Computed values

With r2SCAN+rVV10, we obtain for Sr<sub>2</sub>CdAs<sub>2</sub> (Cmc2<sub>1</sub>) an energy above the convex hull of 0.0 meV/atom, a cohesive energy of 3.42 eV/atom and a mass density of 5.10 g/cm^3.
Calculations on Gd(OH)<sub>2</sub>Cl (Pnma) with r2SCAN+rVV10 yield an energy above the convex hull of 0.0 meV/atom, a cohesive energy of 4.99 eV/atom and a mass density of 5.25 g/cm^3.
With r2SCAN+rVV10, we obtain for K<sub>4</sub>PbCl<sub>6</sub> (R-3c) an energy above the convex hull of 32 meV/atom, a cohesive energy of 3.37 eV/atom, a mass density of 2.91 g/cm^3 and a formation energy per atom including spin-orbit coupling of -2.015 eV/atom.
With r2SCAN meta-GGA, we obtain for Cu<sub>2</sub>ZnSiTe<sub>3</sub>S (Cm) an energy above the convex hull of 48 meV/atom, a cohesive energy of 3.27 eV/atom, a mass density of 5.46 g/cm^3 and a formation energy per atom including spin-orbit coupling of -0.300 eV/atom.